DFT results

* LiMgAg$_{3}$ in P2$_{1}$/m: DFT-r2SCAN unit cell volume (Z = 2) 170.3 Å³
* In$_{6}$PSb$_{5}$ in Pmm2: DFT-PBEsol unit cell volume (Z = 1) 395.2 Å³